First-principles data

Within DFT-PBEsol, Cd2Sn2AsBiSb2 (space group C2, monoclinic) is found to have a volume of the conventional unit cell of 531.9 Å³ and a number of atoms in the cell of 16.
Within r2SCAN+rVV10, BiScO2 (space group R-3, rhombohedral) is found to have a unit-cell volume (hexagonal axes, 72 atoms) of 1266 Å³.
B33 ZrPd was studied in HSE06+D3, where its conventional cell volume (Z = 4) equals 143.8 Å³.
TlCu2Br8 (space group P-1, triclinic) was studied in r2SCAN+rVV10, where its volume of the unit cell equals 629.4 Å³, its number of atoms in the cell equals 22 and its volume per atom equals 28.61 Å³.
Within DFT-HSE06, Ba2La2O5 (space group Cmce, orthorhombic) is found to have a unit-cell volume of 622.1 Å³, a number of formula units Z of 4 and a volume per atom of 17.28 Å³.
matlockite-type lead fluorobromide was studied in DFT-r2SCAN, where its unit-cell volume equals 135.2 Å³, its number of atoms in the cell equals 6 and its volume per atom equals 22.53 Å³.
BeZn3TeS3 (space group R3m, rhombohedral) was studied in DFT-HSE06, where its cell volume (hexagonal axes, Z = 3) equals 490.8 Å³.
Within DFT-r2SCAN, Ba2PbSe4 (space group P21/m, monoclinic) is found to have a unit cell volume of 478.4 Å³ and a number of atoms in the cell of 14.
Within PET-MAD-S 1.6 (machine-learned potential), Sc5Ga3N8 (space group R-3m) is found to have a conventional cell volume (hexagonal axes) of 506.8 Å³ and a number of formula units Z of 3.
Within DFT (LDA), InGaSc2N4 (space group Pm, monoclinic) is found to have a unit cell volume of 107.2 Å³, a number of formula units Z of 1 and a volume per atom of 13.40 Å³.
Within DFT-PBEsol, MoCoPt2 (space group Cmcm, orthorhombic) is found to have a cell volume V (16 atoms) of 220.7 Å³.
Within DFT-HSE06, GaGe2Sb (space group I-42d, tetragonal) is found to have a cell volume of 418.4 Å³ and a number of formula units Z of 4.